formula & symmetry & system & method & remark & result \\
\hline
V$_{3}$Mn$_{4}$Fe & #123 & - & DFT-r2SCAN & - & net magnetization 0.86 μB per atom \\
monolayer MoSSe (Se side down) on Au(111) & - & - & r2SCAN+rVV10 with HSE06 band edges & this method failed a lab check: a barrier's change between two contacts, against spectra & electron Schottky barrier 0.924 eV; hole Schottky barrier 1.023 eV \\
K$_{3}$Lu(PO$_{4}$)$_{2}$ (potassium lutetium double phosphate) & #11 & - & DFT-r2SCAN & - & m*$_{DOS}$ (electrons) 0.51 m_0; effective density of states in the conduction band at room temperature 9.1e+18 cm^-3; ΔE to next CB 0.64 eV; effective mass (holes) 10 m_0; effective hole mass for density of states calculations 16 m_0; effective density of states for holes at room temperature 1.6e+21 cm^-3 \\
C$_{40}$H$_{24}$CuN$_{6}$O$_{6}$ & #2 & - & r2SCAN+rVV10 & - & mean Bader charge on nitrogen atoms -0.60 e; mean Bader charge on hydrogen atoms 0.11 e; mean Bader charge on copper atoms 1.15 e; mean Bader charge on carbon atoms 0.08 e; mean Bader charge on oxygen atoms -0.59 e \\
Ba$_{3}$B$_{6}$O$_{11}$F$_{2}$ & #4 & - & DFT-r2SCAN & signs depend on the cell's orientation & nonlinear optical coefficient d$_{22}$ 1.25 pm/V; nonlinear optical coefficient d$_{16}$ -0.89 pm/V; nonlinear optical coefficient d$_{14}$ -0.62 pm/V; nonlinear optical coefficient d$_{23}$ -0.51 pm/V \\
Li7CoN4 & P42/nmc & - & DFT-r2SCAN & - & magnitude of the N quadrupole coupling constant 2.77 MHz; highest nuclear quadrupole resonance frequency of nitrogen 2.23 MHz \\
Ba$_{2}$Pt$_{6}$SnGe & #12 & neutral Ge$_{\mathrm{i}}$ center, pure-element reservoirs, 30-atom supercell & mBEEF & doubtful: it includes the strain energy of another functional's geometry & ΔE$_{f}$ -0.11 eV \\
RbYMo2O8 & P-3m1 & - & DFT-r2SCAN & - & mean Bader charge on rubidium atoms 0.90 e; mean Bader charge on yttrium atoms 2.34 e; mean Bader charge on molybdenum atoms 2.74 e; mean Bader charge on oxygen atoms -1.09 e \\
LuTiO$_{3}$I & #12 & - & r2SCAN+rVV10 & - & exfoliation energy (E$_{exf}$) 13.3 meV/Å²; E$_{exfoliation}$ 20 meV per atom; ionisation energy I of the free-standing layer 6.38 eV \\
Mg$_{2}$SnSiP$_{4}$ & #82 & - & DFT-r2SCAN & - & bulk modulus K 70 GPa \\
Ca$_{3}$ZnGe$_{5}$O$_{14}$ & #150 & - & DFT-r2SCAN & - & clamped-ion dielectric permittivity ε(∞) 3.36; ionic permittivity 15.0; refractive index 1.83; birefringence 0.003; reflectance R (hν < E$_{g}$) 0.086; electronic dipole polarizability 29.6 Å³ per formula unit \\
Bi$_{2}$GeSe$_{4}$ & #160 & - & r2SCAN+rVV10 shifted to the HSE06 gap & - & computed onset–gap separation (E$_{onset}$ − E$_{gap}$) 0.01 eV; threshold energy for direct absorption of 10 per micrometer 1.11 eV; α$_{direct}$ at λ = 589 nm 35 per μm; maximum theoretical PV efficiency for a 0.5-micrometer-thick absorber (direct absorption only) 12.5 % \\
Cd$_{2}$GeTe$_{4}$ & #82 & - & DFT-HSE06 & - & average volume per atom 33.8 Å^3/atom \\
BaSnS3 & C2/c & - & DFT-HSE06 & - & computed E$_{g}$ 1.72 eV \\
CeSnO$_{4}$ & #166 & superlattice, 1/1 stacking & DFT-PBEsol & - & computed E$_{g}$ 1.72 eV \\
Tl2ZnFeF6 & Immm & - & r2SCAN+U & - & zz component of the Fe electric-field-gradient tensor in its principal axis system 20.3 ×10²¹ V/m²; quadrupole asymmetry parameter for iron 0.12 \\